La3B2N4 (Immm) by r2SCAN -> vibrational entropy (50 K) 12.6 J/(mol K), vibrational entropy (100 K) 48.6 J/(mol K), vibrational entropy (200 K) 120.6 J/(mol K), vibrational entropy (298 K) 179.1 J/(mol K), vibrational entropy (600 K) 308.7 J/(mol K), vibrational entropy (1000 K) 414.9 J/(mol K)
PtNi4In (P-6m2) by PBEsol+DMFT -> electronic heat capacity coefficient γ 36.666 mJ/(mol K²)
AgAu3Sn3 (R-3) by r2SCAN -> energy above hull 59 meV/atom, cohesive energy 3.33 eV/atom, states at Fermi level 0.34 per eV per atom, unenhanced Sommerfeld coefficient 5.60 mJ/(mol K²), density 10.58 g/cm³, formation energy with spin-orbit coupling -0.056 eV/atom
Ir4FeY2B4 (Fmmm) by r2SCAN -> energy above hull 54 meV/atom, cohesive energy 6.72 eV/atom, states at Fermi level 0.17 per eV per atom, unenhanced Sommerfeld coefficient 4.4 mJ/(mol K²), density 12.01 g/cm³, formation energy with spin-orbit coupling -0.699 eV/atom
Al2CaP2 (P6_3/mmc) by r2SCAN -> vibrational entropy (50 K) 5.5 J/(mol K), vibrational entropy (100 K) 27.5 J/(mol K), vibrational entropy (200 K) 78.5 J/(mol K), vibrational entropy (298 K) 119.0 J/(mol K), vibrational entropy (600 K) 200.0 J/(mol K), vibrational entropy (1000 K) 262.0 J/(mol K)
tetragonal PtO by r2SCAN -> energy above hull 106 meV/atom, cohesive energy 4.66 eV/atom, states at Fermi level 0.12 per eV per atom, unenhanced Sommerfeld coefficient 0.58 mJ/(mol K²), density 13.61 g/cm³, formation energy with spin-orbit coupling -0.389 eV/atom [experiment: density 14.1 g/cm³, formation enthalpy -71.6 kJ/mol, or -0.371 eV/atom (298 K)]
Bi3Sb2Te2 (C2/m) by r2SCAN+rVV10 -> energy above hull 100 meV/atom, cohesive energy 2.64 eV/atom, states at Fermi level 0.25 per eV per atom, unenhanced Sommerfeld coefficient 4.13 mJ/(mol K²), density 7.68 g/cm³, formation energy with spin-orbit coupling 0.003 eV/atom
LuTiGe (P4/nmm) by PBEsol+DMFT -> electronic heat capacity coefficient γ 6.684 mJ/(mol K²)
Al6CoGe2 (P-62m), (10-10)-oriented surface, 5.7 Å thick by PBEsol+DMFT -> electronic heat capacity coefficient γ 10.764 mJ/(mol K²)
Mg2Sr6N (Fm-3m) by r2SCAN -> energy above hull 7 meV/atom, cohesive energy 2.37 eV/atom, states at Fermi level 0.79 per eV per atom, unenhanced Sommerfeld coefficient 16.74 mJ/(mol K²), density 2.89 g/cm³
Ga3AuNb2 (P6_3/mmc) by r2SCAN -> energy above hull 25 meV/atom, cohesive energy 4.46 eV/atom, states at Fermi level 0.23 per eV per atom, unenhanced Sommerfeld coefficient 3.30 mJ/(mol K²), density 10.31 g/cm³, formation energy with spin-orbit coupling -0.344 eV/atom
CmS (Fm-3m) by r2SCAN -> energy above hull 0.0 meV/atom, cohesive energy 5.51 eV/atom, states at Fermi level 0.48 per eV per atom, unenhanced Sommerfeld coefficient 1.35 ×10⁻⁴ k_B/K per atom, density 10.4 g/cm³, net moment 0.00 μB per formula unit
Pt4Pd4V (I4/mmm) by r2SCAN -> energy above hull 10 meV/atom, cohesive energy 5.12 eV/atom, states at Fermi level 1.17 per eV per atom, unenhanced Sommerfeld coefficient 24.75 mJ/(mol K²), density 15.67 g/cm³, formation energy with spin-orbit coupling -0.245 eV/atom
Cu3Zr4As8 (P-4m2) by r2SCAN -> energy above hull 32 meV/atom, cohesive energy 4.56 eV/atom, states at Fermi level 0.32 per eV per atom, unenhanced Sommerfeld coefficient 11.2 mJ/(mol K²), density 7.22 g/cm³
Cu9Al4 with Sn on 6 of 16 Al sites by r2SCAN (remark: it fails the test of stability) -> volume change on forming from the elements -6.33 %, heat of formation -0.1139 eV/atom, energy above competing phases 0.0534 eV/atom
Ti5Pb (Cmmm), +1% biaxial strain in the (001) plane by PBEsol+DMFT -> electronic heat capacity coefficient γ 20.142 mJ/(mol K²)
Ca2PdZn3Ga4 (P-4m2) by r2SCAN -> energy above hull 45 meV/atom, cohesive energy 2.87 eV/atom, states at Fermi level 0.39 per eV per atom, unenhanced Sommerfeld coefficient 9.2 mJ/(mol K²), density 5.84 g/cm³
Au4Pd5W (P4/mmm) by r2SCAN -> energy above hull 22 meV/atom, cohesive energy 4.29 eV/atom, states at Fermi level 0.48 per eV per atom, unenhanced Sommerfeld coefficient 11.4 mJ/(mol K²), density 15.67 g/cm³, formation energy with spin-orbit coupling -0.083 eV/atom
GeV4Se4S4 (F-43m) by r2SCAN -> vibrational entropy (50 K) 27 J/(mol K), vibrational entropy (100 K) 105 J/(mol K), vibrational entropy (200 K) 257 J/(mol K), vibrational entropy (298 K) 368 J/(mol K), vibrational entropy (600 K) 582 J/(mol K), vibrational entropy (1000 K) 746 J/(mol K)
anti-Ruddlesden-Popper Ca4P2O by PBEsol -> lowest optical phonon at the zone centre (negative if imaginary) 102.5 cm⁻¹, mean linear thermal expansion coefficient at 300 K 15.55 10⁻⁶/K, thermal expansion coefficient across the c axis at 300 K 10.93 10⁻⁶/K, thermal expansion coefficient along the c axis at 300 K 24.78 10⁻⁶/K, mean Grüneisen parameter at 300 K 1.749, heat capacity at constant pressure at 300 K 161.77 J/(mol K)
scheelite WCaO4 by PET-OMAD-S (machine-learned potential) -> mean linear thermal expansion coefficient at 300 K 9.962 10⁻⁶/K, mean Grüneisen parameter at 300 K 0.985, heat capacity at constant pressure at 300 K 114.96 J/(mol K), entropy at 298.15 K 131.52 J/(mol K) [experiment: linear thermal expansion coefficient 14.1 10⁻⁶/K (scheelite, polycrystal, 298 to 1123 K, dilatometry), Grüneisen parameter 1.177 (tetragonal, 293 K, Hill average of single-crystal elastic constants), heat capacity 27.9 cal/(mol K) (292 to 322 K, mean over range), standard entropy 126.4 J/(mol K) (scheelite, 298.15 K)]
LaAu2Si2 (I4/mmm) by r2SCAN -> vibrational entropy (50 K) 33.5 J/(mol K), vibrational entropy (100 K) 80.5 J/(mol K), vibrational entropy (200 K) 148.0 J/(mol K), vibrational entropy (298 K) 193.5 J/(mol K), vibrational entropy (600 K) 277.5 J/(mol K), vibrational entropy (1000 K) 340.5 J/(mol K)
a-B0.57Ca0.18Si0.16Al0.09O1.49 by r2SCAN+rVV10 (remark: a learned potential made the glass) -> vibrational entropy at 300 K 1.71 k_B per atom, zero-point energy 111 meV/atom
V4Zn5 (I4/mmm) by r2SCAN -> cohesive energy 2.98 eV/atom, states at Fermi level 0.55 per eV per atom, unenhanced Sommerfeld coefficient 11.70 mJ/(mol K²), density 7.13 g/cm³
SnHf3O8 (P1) by PBEsol, quasi-harmonic to first order, at constant pressure, with the electrons' part, if any -> heat capacity at constant pressure at 300 K by PBEsol 230 J/(mol K)
Mo2RuNiSi2 (R3m) by PBEsol+DMFT -> electronic heat capacity coefficient γ 26.574 mJ/(mol K²)
KSbS2 (C2/c) by r2SCAN+rVV10 -> vibrational entropy (50 K) 23.2 J/(mol K), vibrational entropy (100 K) 57.6 J/(mol K), vibrational entropy (200 K) 111.2 J/(mol K), vibrational entropy (298 K) 147.2 J/(mol K), vibrational entropy (600 K) 214.8 J/(mol K), vibrational entropy (1000 K) 265.2 J/(mol K)
Co2Ir3Ru2 (C2/m), (100)-oriented surface, 8.7 Å thick by PBEsol+DMFT -> electronic heat capacity coefficient γ 52.325 mJ/(mol K²)
Ni3MgCa2As4 (P-4m2) by r2SCAN -> energy above hull 81 meV/atom, cohesive energy 3.88 eV/atom, states at Fermi level 0.35 per eV per atom, unenhanced Sommerfeld coefficient 8.3 mJ/(mol K²), density 5.54 g/cm³
Os2GdSi2 (I4/mmm) by r2SCAN -> energy above hull 0.0 meV/atom, cohesive energy 6.68 eV/atom, states at Fermi level 0.54 per eV per atom, unenhanced Sommerfeld coefficient 6.35 mJ/(mol K²), density 11.7 g/cm³, formation energy with spin-orbit coupling -0.746 eV/atom
Cr2Ag2O7 (C2/m) by r2SCAN -> isochoric heat capacity (50 K) 70 J/(mol K), isochoric heat capacity (100 K) 121 J/(mol K), isochoric heat capacity (200 K) 178 J/(mol K), isochoric heat capacity (298 K) 209 J/(mol K), isochoric heat capacity (600 K) 250 J/(mol K), isochoric heat capacity (1000 K) 265 J/(mol K)
Ni3Sn with Zn on 9 of 18 Ni sites and Bi on 3 of 6 Sn sites by r2SCAN (remark: it fails the test of stability) -> volume change on forming from the elements -9.30 %, heat of formation -0.0241 eV/atom, energy above competing phases 0.1870 eV/atom